| crystal | space group | case | method | remark | result |
|---|---|---|---|---|---|
| Mn$_7$Pd$_9$ | I4/mmm | single tin impurity atom | r²SCAN | it replaces Mn | heat of solution at saturation -0.08 eV; change of volume 5.2 Å³ per solute atom |
| beta-brass (CuZn) | Pm$\bar{3}$m | single zirconium impurity atom | r²SCAN | it replaces Zn | heat of solution at saturation 1.43 eV; change of volume 11.3 Å³ per solute atom |
| tetragonal Pt$_2$Si | - | single antimony impurity atom | r²SCAN | it replaces Si | heat of solution at saturation 0.90 eV; change of volume 11.9 Å³ per solute atom |
| Ge$_2$Ni | Cmce | single calcium impurity atom | r²SCAN | it replaces Ge | heat of solution at saturation 1.11 eV; change of volume 9.4 Å³ per solute atom |
| MnCoP | Pnma | dilute Sn solute | r²SCAN | it replaces P | heat of solution at saturation 1.81 eV; change of volume 14.4 Å³ per solute atom |
| WC-type NNb | P$\bar{6}$m2 | single indium impurity atom | r²SCAN | it replaces Nb | heat of solution at saturation 3.56 eV; change of volume 4.0 Å³ per solute atom |
| Cu$_2$Y | Imma | single aluminum impurity atom | r²SCAN | it replaces Cu | heat of solution at saturation 0.30 eV; change of volume 4.3 Å³ per solute atom |
| RhSnZr | P$\bar{6}$2c | single bismuth impurity atom | r²SCAN | it replaces Sn | heat of solution at saturation 0.90 eV; change of volume 3.6 Å³ per solute atom |
| CoGeMn$_2$ | Imm2 | single tin impurity atom | r²SCAN | it replaces Ge | heat of solution at saturation 0.39 eV; change of volume 8.4 Å³ per solute atom |
| Heusler CuRh$_2$Sn | - | single ruthenium impurity atom | r²SCAN | it replaces Rh | heat of solution at saturation 0.57 eV; change of volume 0.1 Å³ per solute atom |
| AlC$_3$Ta$_4$ MAX phase | - | single vanadium impurity atom | r²SCAN | it replaces Ta | heat of solution at saturation -0.02 eV; change of volume -3.5 Å³ per solute atom; solute moment 0.7 μB |